Computed values

[PBE+D3(BJ)] CdI2-type hafnium(IV) selenide, ultrathin sheet, 1 layer: ⟨dNN⟩ = 2.672 angstrom, distance between the outermost atomic planes = 3.164 angstrom, lattice parameter a = 3.730 angstrom
[r²SCAN] SrPbTi2O6 (space group P4/mmm), on the lattice of SrPbHf2O6: ⟨dNN⟩ = 2.227 angstrom, ⟨dNN⟩ (Ti site, 6-fold coordination) = 2.062 angstrom
[GGA-PBE] tetragonal calcium wolframate, -3% biaxial strain in the (001) plane, other dimensions held: ⟨dNN⟩ = 1.894 angstrom, shortest O nearest-neighbour distance = 1.793 angstrom, longest O bond length in the first coordination shell = 1.793 angstrom
[GGA-PBEsol] tantalum monoboride (space group Fm-3m), on the lattice of TaC: ⟨dNN⟩ = 2.220 angstrom, ⟨dNN⟩ (B site, 6-fold coordination) = 2.220 angstrom
[GGA-PBE] AlIn3Ga2Se6, ultrathin sheet: ⟨dNN⟩ = 2.520 angstrom, distance between the outermost atomic planes = 5.129 angstrom, lattice parameter a = 6.809 angstrom, average distance from Ga to its 4 nearest neighbors = 2.536 angstrom, average distance from In to its 4 nearest neighbors = 2.681 angstrom
[DFT-LDA] NbMoAs2 (space group Imm2), (100) surface, 5.0 Å film: ⟨dNN⟩ = 2.483 angstrom, film thickness (nucleus to nucleus) = 3.942 angstrom, smallest interatomic separation = 2.233 angstrom
[GGA-PBE] ordered W0.5Mo0.5S2, ultrathin sheet, +1% biaxial strain in its plane: ⟨dNN⟩ = 2.421 angstrom, distance between the outermost atomic planes = 3.114 angstrom, shortest S nearest-neighbour distance = 2.417 angstrom, longest S bond length in the first coordination shell = 2.430 angstrom
[DFT-LDA] alpha-elemental tin, +1% biaxial strain in the (111) plane, other dimensions held: ⟨dNN⟩ = 2.819 angstrom, shortest Sn nearest-neighbour distance = 2.819 angstrom, longest Sn bond length in the first coordination shell = 2.825 angstrom
[GGA-PBEsol] zirconium(IV) carbide (space group Fm-3m), on the lattice of TaC: ⟨dNN⟩ = 2.222 angstrom, ⟨dNN⟩ (Zr site, 6-fold coordination) = 2.222 angstrom
[GGA-PBEsol] Mg2Zn(001) slab (space group C2/m), 14.2 Å film: ⟨dNN⟩ = 2.749 angstrom, film thickness (nucleus to nucleus) = 12.63 angstrom, smallest interatomic separation = 2.586 angstrom
[GGA-PBE] IrPtSi2 (space group Pmn21), on the lattice of IrNiSi2: ⟨dNN⟩ = 2.372 angstrom, ⟨dNN⟩ (Pt site, 10-fold coordination) = 2.589 angstrom
[rev-vdW-DF2] C (space group R-3m), +2.4% biaxial strain in the (0001) plane, other dimensions held: ⟨dNN⟩ = 1.457 angstrom, shortest C nearest-neighbour distance = 1.457 angstrom, longest C bond length in the first coordination shell = 1.457 angstrom
[GGA-PBEsol] rock-salt SrS (space group Fm-3m), +1% uniaxial strain along [001], other dimensions held: ⟨dNN⟩ = 2.984 angstrom, shortest Sr nearest-neighbour distance = 2.984 angstrom, longest Sr bond length in the first coordination shell = 3.014 angstrom
[r²SCAN] TiAgGa2 (space group P3m1), on the lattice of TiAgAl2: ⟨dNN⟩ = 2.796 angstrom, ⟨dNN⟩ (Ga site, 12-fold coordination) = 2.843 angstrom